Computed values

DFT-r2SCAN run on In4 Sr1 Y3 [P4/mmm], neutral Y_In defect, 32-atom cell finished: DOS within ~0.4 eV of EF = 0.688 states/eV per atom
DFT-HSE06 run on Sn3Sb2As [I4/mmm], neutral Sn-on-As antisite, 30-atom cell finished: DOS within ~0.4 eV of EF = 0.390 states/eV per atom
optB88-vdW run on Sc6InGa [P4/mmm], Ta substituting for Sc (next to 4 In and 8 Sc), 1 in 24 finished: DOS within ~0.4 eV of EF = 1.334 states/eV per atom
DFT-HSE06 run on GdTe3, Se substituting for Te (6-fold site) in a sheet, 1 in 24 finished: DOS within ~0.4 eV of EF = 0.183 states/eV per atom, net magnetic moment of the simulation cell (spin only) = 55.83 Bohr magnetons, maximum atom-resolved spin moment = 7.091 Bohr magnetons
r²SCAN+D3(BJ) run on P1 Sc1 Se1 Zr1 [R3m], neutral Se_i defect, 52-atom cell finished: DOS within ~0.4 eV of EF = 0.342 states/eV per atom
HSEsol run on PbPdO2 [Imma], neutral Pb-on-Pd antisite, 32-atom cell (remark: doubtful: the average over energy may be far from the value at the Fermi level itself, and can even change the other way) finished: DOS within ~0.4 eV of EF = 0.005 states/eV per atom
TM run on Ag4 Co3 Ir1 Te8 [R-3m] finished: DOS within ~0.4 eV of EF = 0.347 states/eV per atom
SOGGA run on Al5 Co2 Ni1 Pd2 [P-1] finished: DOS within ~0.4 eV of EF = 0.553 states/eV per atom
DFT-HSE06 run on Mg5 Ni1 [P-62m], Sn_Mg defect (next to 10 Mg and 2 Ni), 1 in 30 finished: DOS within ~0.4 eV of EF = 0.312 states/eV per atom
DFT (LDA) run on Al1 O5 Ti2 [Cmcm] finished: DOS within ~0.4 eV of EF = 0.451 states/eV per atom
DFT-PBEsol run on Cr1 N7 Ti4 Zr2 [I4/mmm], vanadium dopant on a Ti site (site 2 of 2), 12.5% V (remark: not the ground state) finished: DOS within ~0.4 eV of EF = 0.443 states/eV per atom, spin polarization around the Fermi energy = 3.53 %, net magnetic moment of the simulation cell (spin only) = 4.97 Bohr magnetons, maximum atom-resolved spin moment = 2.070 Bohr magnetons
DFT (LDA) run on O4 Pd1 Tc1 [P2_1/c], +3% biaxial strain in the (001) plane, other dimensions held finished: DOS within ~0.4 eV of EF = 0.588 states/eV per atom
rVV10+SOC run on Mn2 Zn3 Zr1 [P4/mmm] finished: DOS within ~0.4 eV of EF = 0.702 states/eV per atom, maximum atom-resolved spin moment = 3.342 Bohr magnetons, highest atom-resolved orbital moment mL in absolute value = 0.010 Bohr magnetons
DFT-r2SCAN run on Ag4 Ti1 V2 [I4mm] finished: DOS within ~0.4 eV of EF = 0.708 states/eV per atom, spin polarization around the Fermi energy = 13.12 %, maximum atom-resolved spin moment = 2.379 Bohr magnetons
DFT (LDA) run on Nb2AlGa [Fdd2] finished: DOS within ~0.4 eV of EF = 0.364 states/eV per atom
DFT (LDA) run on Pd4Mg3In5 [P-43m] finished: DOS within ~0.4 eV of EF = 0.435 states/eV per atom
DFT-r2SCAN run on Co1 Ni1 Ta4 [Cmme], 1 + 1 superlattice finished: DOS within ~0.4 eV of EF = 0.855 states/eV per atom
DFT-r2SCAN run on C1 Hf2 N3 Ti2 [P4/mmm], Si_C defect, 1 in 4 finished: DOS within ~0.4 eV of EF = 0.372 states/eV per atom
DFT-PBEsol run on C1 Fe2 Si1 U1 [Cmcm] finished: DOS within ~0.4 eV of EF = 1.319 states/eV per atom, spin polarization around the Fermi energy = 16.88 %, maximum atom-resolved spin moment = 0.652 Bohr magnetons
DFT-r2SCAN run on Sr3Ag2 [R-3], neutral Ag vacancy, 30-atom cell finished: DOS within ~0.4 eV of EF = 0.743 states/eV per atom
TM run on InAl5N3P3 [P3m1] finished: DOS within ~0.4 eV of EF = 0.110 states/eV per atom
r²SCAN+rVV10 run on Nb2 Ni3 Ti1 [P4/mmm] finished: DOS within ~0.4 eV of EF = 1.012 states/eV per atom
DFT (LDA) run on trimanganese silicide (Mn3Si) [R-3m] finished: DOS within ~0.4 eV of EF = 1.296 states/eV per atom, spin polarization around the Fermi energy = 44.99 %, maximum atom-resolved spin moment = 1.583 Bohr magnetons [measured: Mn3Si (DO3, Fm-3m): ordered moment = 0.19 μB (for Mn, A,C site)]
DFT-r2SCAN run on B2 C1 S3 Zr6 [P-1] finished: DOS within ~0.4 eV of EF = 0.312 states/eV per atom